DFT results

| formula | space group | functional | result |
|---|---|---|---|
| Ga6Ni10B | No. 162 | DFT (r2SCAN) | maximum ρλ over the transport axes 15.5 ×10⁻¹⁶ Ω m² |
| Y6N5 | No. 12 | DFT (r2SCAN) | maximum ρλ over the transport axes 35.2 ×10⁻¹⁶ Ω m² |
| Ga9Ru2Ba | No. 191 | DFT (r2SCAN) | maximum ρλ over the transport axes 26.9 ×10⁻¹⁶ Ω m² |
| MgMn4GaC2 | P-6m2 | DFT (r2SCAN) | maximum ρλ over the transport axes 31.9 ×10⁻¹⁶ Ω m² |
| CoHfLa | No. 129 | DFT (r2SCAN) | maximum ρλ over the transport axes 12.4 ×10⁻¹⁶ Ω m² |
| AgRh2Mg3 | No. 65 | DFT (r2SCAN) | maximum ρλ over the transport axes 24.1 ×10⁻¹⁶ Ω m² |
| Al2Cu2PdNiHf2 | No. 115 | DFT (r2SCAN) | maximum ρλ over the transport axes 17.3 ×10⁻¹⁶ Ω m² |
| Co15Fe2Zr2 | No. 166 | DFT (r2SCAN) | maximum ρλ over the transport axes 16.9 ×10⁻¹⁶ Ω m²; transport spin polarisation 76 % |
| RuCo2Zr3 | No. 65 | DFT (r2SCAN) | maximum ρλ over the transport axes 16.2 ×10⁻¹⁶ Ω m²; transport spin polarisation 19 % |
| Nb5Ta7 | No. 65 | DFT (r2SCAN) | maximum ρλ over the transport axes 7.14 ×10⁻¹⁶ Ω m² |
| Cu4LaSi3 | No. 123 | DFT (r2SCAN) | maximum ρλ over the transport axes 14.5 ×10⁻¹⁶ Ω m² |
| FeCrSi2 | No. 4 | DFT (r2SCAN) | maximum ρλ over the transport axes 317 ×10⁻¹⁶ Ω m² |
| SnZnAg | No. 139 | DFT (r2SCAN) | maximum ρλ over the transport axes 15.5 ×10⁻¹⁶ Ω m² |
| InNi4Nb | No. 63 | DFT (r2SCAN) | maximum ρλ over the transport axes 43.8 ×10⁻¹⁶ Ω m² |
| NbRhIn | Immm | DFT (r2SCAN) | maximum ρλ over the transport axes 21.8 ×10⁻¹⁶ Ω m² |
| Al4Ga4Mn4Y | No. 139 | DFT (r2SCAN) | maximum ρλ over the transport axes 18.7 ×10⁻¹⁶ Ω m²; transport spin polarisation 27 % |
| CaNi4B4 | P42/n | DFT (r2SCAN) | maximum ρλ over the transport axes 13.9 ×10⁻¹⁶ Ω m² |
| Th5NiSe4 | No. 87 | r²SCAN+rVV10 | maximum ρλ over the transport axes 34.5 ×10⁻¹⁶ Ω m² |
| La3Zn2Ge4 | C2/m | DFT (r2SCAN) | maximum ρλ over the transport axes 52.4 ×10⁻¹⁶ Ω m² |
| Hf2RhGa2 | P4/mbm | DFT (r2SCAN) | maximum ρλ over the transport axes 25.7 ×10⁻¹⁶ Ω m² |
| Al4Cu3PdY2 | No. 115 | DFT (r2SCAN) | maximum ρλ over the transport axes 16.7 ×10⁻¹⁶ Ω m² |
| AuCu3Sc4 | No. 47 | DFT (r2SCAN) | maximum ρλ over the transport axes 12.7 ×10⁻¹⁶ Ω m² |
| Ag2MgBa3 | No. 123 | DFT (r2SCAN) | maximum ρλ over the transport axes 19.3 ×10⁻¹⁶ Ω m² |
| AuPd5P2 | No. 71 | DFT (r2SCAN) | maximum ρλ over the transport axes 18.8 ×10⁻¹⁶ Ω m² |
| Rh5Mg4Y | No. 123 | DFT (r2SCAN) | maximum ρλ over the transport axes 16.1 ×10⁻¹⁶ Ω m² |
| In15Mg4La | No. 123 | DFT (r2SCAN) | maximum ρλ over the transport axes 18.1 ×10⁻¹⁶ Ω m² |
| Pd8PtBi2 | Immm | DFT (r2SCAN) | maximum ρλ over the transport axes 18.5 ×10⁻¹⁶ Ω m² |
| Ga2Ag4Ba3 | No. 12 | DFT (r2SCAN) | maximum ρλ over the transport axes 33.7 ×10⁻¹⁶ Ω m²; transport spin polarisation -23 % |
| Rh9Ni2Co | No. 123 | DFT (r2SCAN) | maximum ρλ over the transport axes 6.65 ×10⁻¹⁶ Ω m²; transport spin polarisation 8 % |
| Au2Pt3 | No. 166 | DFT (r2SCAN) | maximum ρλ over the transport axes 10.1 ×10⁻¹⁶ Ω m² |
| Sc5Bi4 | I4/m | r²SCAN+rVV10 | maximum ρλ over the transport axes 152 ×10⁻¹⁶ Ω m²; transport spin polarisation 33 % |
| ZrHf2P | No. 63 | DFT (r2SCAN) | maximum ρλ over the transport axes 32.9 ×10⁻¹⁶ Ω m² |